First-principles data

PBE predicts that ZrHfSi$_2$ (space group Pmmm) has a unit cell volume of 71.93 Å³ and a number of formula units Z of 1.

r2SCAN+U gives BaYbCo$_4$O$_7$ (space group Pna2$_1$) a unit-cell volume (52 atoms) of 698.4 Å³ and a volume per atom of 13.43 Å³.

r2SCAN gives Au$_5$Zn$_4$Ga (space group P4/mmm) a conventional cell volume (10 atoms) of 159.1 Å³ and a volume per atom of 15.91 Å³.

HSE06 predicts that caesium hexafluorobromate (space group R$\bar{3}$m) has a volume of the unit cell (hexagonal axes, 24 atoms) of 485.8 Å³ and a volume per atom of 20.24 Å³.

PET-OMat-S (machine-learned potential) predicts that PtNiGe$_2$ (space group Pmc2$_1$) has a conventional cell volume (Z = 2) of 121.9 Å³.

r2SCAN+rVV10 gives indium monotelluride-II a cell volume V (8 atoms) of 237.2 Å³.

r2SCAN+rVV10 predicts that palladium dioxide (space group Pnma) has a unit cell volume (12 atoms) of 129.4 Å³.

HSE06+D3 gives Te$_2$AsPCl$_2$ (space group Pm) a cell volume (6 atoms) of 162.5 Å³ and a volume per atom of 27.08 Å³.

LDA gives AlB$_3$P$_4$ (space group R3m) a unit-cell volume (hexagonal axes, Z = 3) of 317.9 Å³.

rSCAN predicts that Ti (space group Fm-3m) has a unit cell volume of 69.02 Å³, a number of atoms in the cell of 4 and a volume per atom of 17.26 Å³.

r2SCAN predicts that Mg$_2$RuIrP$_2$ (space group Ibam) has a cell volume (24 atoms) of 376.6 Å³.

r2SCAN predicts that Ag$_5$Sn (space group R32) has a cell volume V (hexagonal axes, Z = 3) of 328.3 Å³ and a volume per atom of 18.24 Å³.

PBEsol gives zincochromite (zinc chromite) (remark: not the ground state) a unit cell volume of 572.1 Å³, a number of atoms in the cell of 56 and a volume per atom of 10.22 Å³.

SevenNet-l3i5 (machine-learned potential) gives ε-hafnium dihydride a unit cell volume (6 atoms) of 52.09 Å³.

r2SCAN gives Hf$_3$Os$_4$Ga (space group Im$\bar{3}$m) a volume of the unit cell of 259.5 Å³ and a number of formula units Z of 2.

r2SCAN+U predicts that CaSmCrO$_4$ (space group Cmc2$_1$) has a cell volume (28 atoms) of 344.1 Å³ and a volume per atom of 12.29 Å³.

AM05+U gives MgTlInZnF$_6$ (space group F$\bar{4}$3m) a conventional cell volume (40 atoms) of 539.1 Å³.

r2SCAN+rVV10 gives BaLa2Fe (space group R3m) a unit-cell volume (hexagonal axes) of 418.6 Å³ and a number of formula units Z of 3.

r2SCAN gives gallium vanadate (space group Cmcm) a unit cell volume of 274.8 Å³ and a number of formula units Z of 4.

r2SCAN predicts that YMgZrN$_3$ (space group Cmcm) has a conventional cell volume (Z = 4) of 334.6 Å³.

mBEEF gives Rb2ZrClI5 (space group I4mm) a unit cell volume of 794.8 Å³ and a number of atoms in the cell of 18.

PBEsol+D3(BJ) predicts that GaBi (space group Fm-3m) has a volume of the unit cell (Z = 4) of 195.2 Å³ and a volume per atom of 24.41 Å³.

r2SCAN predicts that magnesium sesquicarbide (space group C2/m) has a cell volume of 108.4 Å³ and a number of atoms in the cell of 10.

PET-OMAD-S (machine-learned potential) predicts that MgCu$_2$ (space group Fd$\bar{3}$m) has a unit cell volume of 333.4 Å³ and a number of formula units Z of 8.